Simulation summary

| formula | symmetry | method | result |
|---|---|---|---|
| hcp calcium metal | P63/mmc, No. 194 | PET-OMAD-S (machine-learned potential) | cell volume V (2 atoms) 81.24 Å³ |
| Zr3Mg | Pmmm, No. 47 | HSE | volume of the unit cell 92.10 Å³; number of atoms in the cell 4 |